Computed values

formula & symmetry & theory & M$_{tot}$ per f.u. [μB] \\
\hline
Nb3CAs & Cmcm & PBEsol & 0.00 \\